We ran DFT (PBEsol) on Sc2Rh3Ge5 (C2/c) and found that its volume of the conventional unit cell (Z = 4) is 664.4 Å³ and its volume per atom is 16.61 Å³. We ran PBE+D3(BJ) on In4TeSSe2 (Cm, monoclinic) and found that its unit cell volume is 481.3 Å³ and its number of formula units Z is 2. When Pd3Ga (Pm-3m) is calculated with DFT-LDA, the volume of the unit cell is 56.08 Å³, the number of formula units Z is 1 and the volume per atom is 14.02 Å³. When TiPtAu (P4/nmm, tetragonal) is calculated with DFT (PBEsol), the unit-cell volume (6 atoms) is 95.09 Å³. We ran r2SCAN meta-GGA on In7P4As3 (R3m, rhombohedral) and found that its cell volume (hexagonal axes) is 1130 Å³, its number of formula units Z is 3 and its volume per atom is 26.89 Å³. We ran r2SCAN meta-GGA on Na2BaNb2O7 (I4/mmm, tetragonal) and found that its cell volume V is 327.4 Å³ and its number of formula units Z is 2. When ScInAl2N4 (P-4m2) is calculated with DFT (PBEsol), the cell volume (8 atoms) is 100.1 Å³. When MnVCo6Ga4 (C2/m) is calculated with r²SCAN+rVV10 (remark: doubtful), the conventional cell volume is 277.6 Å³ and the number of formula units Z is 2. When simple cubic Bi (Pm-3m, cubic) is calculated with DFT-LDA, the cell volume V is 32.80 Å³, the number of atoms in the cell is 1 and the volume per atom is 32.80 Å³. When BeB2O4 (Cc, monoclinic) is calculated with r2SCAN meta-GGA, the unit cell volume (56 atoms) is 397.0 Å³. When MgZn2O3 (C2, monoclinic) is calculated with DFT (PBE), the unit-cell volume (Z = 4) is 298.2 Å³. When ClO2 (P-1, triclinic) is calculated with r²SCAN+D4, the unit cell volume (6 atoms) is 94.20 Å³.